First-principles data

Sr3Ni6Sb4As2 in Immm was studied in r²SCAN, where its number of electrons in occupied 4s states per As atom equals 1.7, its As 4s-band center vs. E_F (occupied states) equals -11.92 eV, its number of electrons in occupied 4p states per As atom equals 4.0 and its As 4p-band center vs. E_F (occupied states) equals -4.18 eV.

CoMn2Ti3(PO4)6 in P1 was studied in r2SCAN+U, where its number of electrons in occupied 3p states per P atom equals 1.0, its mean energy of the filled phosphorus 3p states measured from the valence band edge equals -6.52 eV, its number of electrons in occupied 2p states per O atom equals 5.0 and its mean energy of the filled oxygen 2p states measured from the valence band edge equals -4.32 eV.

Within r²SCAN, Ba3Sc2UO9 in P-3m1 is found to have a number of electrons in occupied 5p states per Ba atom of 5.9, a mean energy of the filled barium 5p states measured from the valence band edge of -10.89 eV, a number of electrons in occupied 3d states per Sc atom of 1.3, a mean energy of the filled scandium 3d states measured from the valence band edge of -2.15 eV, a number of electrons in occupied 6d states per U atom of 1.9 and a mean energy of the filled uranium 6d states measured from the valence band edge of -3.34 eV.

Within r²SCAN, LaRh6Ga12 in R-3m is found to have a number of electrons in occupied 5d states per La atom of 2.0, a La 5d-band center vs. E_F (occupied states) of -2.58 eV, a number of electrons in occupied 4f states per La atom of 0.2, a La 4f-band center vs. E_F (occupied states) of -1.31 eV, a number of electrons in occupied 4d states per Rh atom of 8.4 and a Rh 4d-band center vs. E_F (occupied states) of -2.72 eV.

Within r2SCAN+rVV10, BaLaCu2Sb2 in P-3m1 is found to have a number of electrons in occupied 3d states per Cu atom of 9.8, a Cu 3d-band center vs. E_F (occupied states) of -3.36 eV, a number of electrons in occupied 5s states per Sb atom of 1.6, a Sb 5s-band center vs. E_F (occupied states) of -9.87 eV, a number of electrons in occupied 5p states per Sb atom of 4.2 and a Sb 5p-band center vs. E_F (occupied states) of -2.97 eV.

6H-perovskite Ba3GdRu2O9 was studied in r²SCAN, where its number of electrons in occupied 5p states per Ba atom equals 5.9, its mean energy of the filled barium 5p states measured from the valence band edge equals -12.17 eV, its number of electrons in occupied 5d states per Gd atom equals 1.3, its mean energy of the filled gadolinium 5d states measured from the valence band edge equals -3.77 eV, its number of electrons in occupied 4f states per Gd atom equals 7.1 and its mean energy of the filled gadolinium 4f states measured from the valence band edge equals -3.11 eV.

Zr6Ir5Cu in Immm was studied in r²SCAN, where its number of electrons in occupied 4d states per Zr atom equals 3.0, its Zr 4d-band center vs. E_F (occupied states) equals -3.28 eV, its number of electrons in occupied 5d states per Ir atom equals 8.0, its Ir 5d-band center vs. E_F (occupied states) equals -3.57 eV, its number of electrons in occupied 3d states per Cu atom equals 9.7 and its Cu 3d-band center vs. E_F (occupied states) equals -3.55 eV.

Within r²SCAN, RbCdB3O6 in C2/c is found to have a number of electrons in occupied 4p states per Rb atom of 6.0, a mean energy of the filled rubidium 4p states measured from the valence band edge of -8.48 eV, a number of electrons in occupied 4d states per Cd atom of 9.9, a mean energy of the filled cadmium 4d states measured from the valence band edge of -5.77 eV, a number of electrons in occupied 2p states per B atom of 1.1 and a mean energy of the filled boron 2p states measured from the valence band edge of -4.82 eV.

Within r²SCAN, Ag5Se2F2 in C2/m is found to have a number of electrons in occupied 4d states per Ag atom of 9.8, an Ag 4d-band center vs. E_F (occupied states) of -3.30 eV, a number of electrons in occupied 4p states per Se atom of 4.7, a Se 4p-band center vs. E_F (occupied states) of -3.03 eV, a number of electrons in occupied 2p states per F atom of 5.7 and a F 2p-band center vs. E_F (occupied states) of -3.97 eV.

Within r2SCAN+rVV10, CsNaBi in P-1 is found to have a number of electrons in occupied 5p states per Cs atom of 6.0, a mean energy of the filled cesium 5p states measured from the valence band edge of -10.04 eV, a number of electrons in occupied 6s states per Bi atom of 1.8, a mean energy of the filled bismuth 6s states measured from the valence band edge of -9.89 eV, a number of electrons in occupied 6p states per Bi atom of 4.3 and a mean energy of the filled bismuth 6p states measured from the valence band edge of -1.20 eV.

KBiS2 in R-3m was studied in r2SCAN+rVV10, where its number of electrons in occupied 3p states per K atom equals 6.0, its mean energy of the filled potassium 3p states measured from the valence band edge equals -12.93 eV, its number of electrons in occupied 6s states per Bi atom equals 2.0, its mean energy of the filled bismuth 6s states measured from the valence band edge equals -9.41 eV, its number of electrons in occupied 6p states per Bi atom equals 2.1 and its number of electrons in occupied 3p states per S atom equals 4.9.

Within r2SCAN+rVV10, K2LaCeTe4 in P2/m is found to have a number of electrons in occupied 4f states per Ce atom of 1.2, a mean energy of the filled cerium 4f states measured from the valence band edge of -0.16 eV, a number of electrons in occupied 5s states per Te atom of 1.7, a mean energy of the filled tellurium 5s states measured from the valence band edge of -10.39 eV, a number of electrons in occupied 5p states per Te atom of 4.8 and a mean energy of the filled tellurium 5p states measured from the valence band edge of -1.99 eV.